Simulation summary

CrV6Sb3O24 [R3]
functional: HSE06 hybrid DFT
calculated band gap: 3.46 eV

trigonal VCl3 [P-31m], free-standing 2D crystal, number of layers: 2
functional: HSE06+D3
cleavage energy: 0.17 J/m²

TaNi2Se6 [C2/m]
functional: r2SCAN with spin–orbit coupling
orbital moments (spins along b, Ta): -0.026 μB

trigonal PbBiPuO6 [P-31c]
functional: r2SCAN meta-GGA
energy above hull: 92 meV/atom
cohesive energy: 4.62 eV/atom
density: 8.49 g/cm³
formation energy with spin-orbit coupling: -1.766 eV/atom

tetragonal CsPb2Cl5, electrons as charge carriers
functional: HSE06 with spin–orbit coupling
Seebeck coefficient at 300 K (doping 1e+18 per cm³): -547 μV/K
Seebeck coefficient at 300 K (doping 1e+19 per cm³): -349 μV/K
Seebeck coefficient at 300 K (doping 1e+20 per cm³): -161 μV/K
Seebeck coefficient at 300 K (doping 1e+21 per cm³): -68 μV/K

monolayer SnS on TiN(100)
functional: r2SCAN+rVV10
unrelaxed work of separation: 0.655 J/m²
spacing: 2.977 Å
work function of the contact: 2.796 eV
change of vacuum level on adding the sheet: 0.517 eV

Rb4CuSi2O7 [P-1]
functional: r2SCAN shifted to the HSE06 gap
refractive index at long wavelengths: 1.57
electronic permittivity: 2.47
refractive index at 589 nm: 1.59
birefringence at long wavelengths: 0.081
birefringence at 589 nm: 0.094
Abbe number: 47

CsLiPtCl6 [P312]
functional: r2SCAN+rVV10
mean electron mass: 8.10 electron masses